First-principles data

compound  space group  functional  remark  result
Co2Ni3Si10  I4/mmm  PBE  -  unit cell volume 390.8 Å³; number of formula units Z 2; volume per atom 13.03 Å³
Ga5AlAs6  Cm  GFN1-xTB (tight binding)  -  volume of the unit cell (24 atoms) 566.9 Å³
La2GaTe  R-3m  PET-MAD-S 1.6 (machine-learned potential)  -  cell volume V (hexagonal axes, 12 atoms) 395.9 Å³
TiPd4Al3  R-3m  EAM (force field)  -  unit-cell volume (hexagonal axes, Z = 3) 393.4 Å³
Zr3TiTa4Ge4  Amm2  r2SCAN  -  unit cell volume 439.0 Å³; number of atoms in the cell 24
AgCuIn2S4  I-4  PET-OMat-S (machine-learned potential)  -  unit cell volume 374.4 Å³; number of atoms in the cell 16
La2Au  Fm-3m  HSE06  -  cell volume V 405.5 Å³; number of atoms in the cell 12
TiHfNbN3  P3m1  PET-OMat-S (machine-learned potential)  -  cell volume (6 atoms) 64.85 Å³
Rb4Li4SeSTe2  I4mm  LDA  -  volume of the unit cell 638.0 Å³; number of formula units Z 2
YAg2IO6  R-3  r2SCAN  -  conventional cell volume (hexagonal axes, Z = 3) 390.3 Å³
TiPdGe  P-62m  PET-MAD-S 1.6 (machine-learned potential)  -  cell volume V 139.8 Å³; number of formula units Z 3
Ba4GaAl5WO16  I-4m2  r2SCAN  -  unit cell volume (54 atoms) 918.5 Å³
Sr2OI2  Ibam  r2SCAN+rVV10  -  unit cell volume (20 atoms) 625.2 Å³
Zr3Cr4Ge4  I4/mmm  r2SCAN  -  unit cell volume 372.7 Å³; number of atoms in the cell 22
BAlAs2  P3m1  r2SCAN  -  cell volume V 73.12 Å³; number of atoms in the cell 4
MgCdZnSe3  Cm  r2SCAN  -  unit cell volume 311.1 Å³; number of atoms in the cell 12
BiMoN3  P4mm  LDA  -  unit cell volume (Z = 1) 68.71 Å³
L12 Pt3Sc  Pm-3m  SCAN  -  volume of the unit cell (4 atoms) 60.79 Å³; volume per atom 15.20 Å³
SrO2 (strontium peroxide)  I4_1/amd  PBEsol  -  unit-cell volume 229.4 Å³; number of atoms in the cell 12
MnCu3O4  Fmmm  r2SCAN  -  cell volume 353.8 Å³; number of formula units Z 4; volume per atom 11.06 Å³
Zn5Ge  R32  PET-OMat-S (machine-learned potential)  doubtful: it relaxed to a cell whose proportions differ from the given one's by over 8%  volume of the unit cell (hexagonal axes, Z = 3) 299.3 Å³
LiGaSiSe4  I-4  r2SCAN  -  unit cell volume 348.0 Å³; number of atoms in the cell 14
PbS (lead sulfide)  I4/mmm  AM05  -  unit cell volume (Z = 2) 103.3 Å³
La3N2I3  Cmcm  r2SCAN+rVV10  -  cell volume (32 atoms) 935.0 Å³
BaCa  P6_3/mmc  PBEsol  -  unit cell volume 192.3 Å³; number of formula units Z 2; volume per atom 48.09 Å³
HfNbRh6  P4/mmm  BEEF-vdW  -  volume of the unit cell 121.4 Å³; number of formula units Z 1; volume per atom 15.18 Å³
Hf4Sn2Bi5Sb  Fmm2  r2SCAN  -  conventional cell volume (48 atoms) 1225 Å³; volume per atom 25.52 Å³
Cd4Sb2Se  P-6m2  PET-OMAD-S (machine-learned potential)  -  cell volume V 231.5 Å³; number of atoms in the cell 7
ordered Ta0.25Nb0.75C  C2/m  r2SCAN  -  unit-cell volume (16 atoms) 179.6 Å³
NiAuAgIn  F-43m  PBEsol  -  unit cell volume (16 atoms) 256.5 Å³
SnSSe  P-6m2  rVV10  -  cell volume 146.4 Å³; number of atoms in the cell 6
In3BP3As  R3m  PBEsol  -  cell volume V (hexagonal axes, 24 atoms) 540.9 Å³; volume per atom 22.54 Å³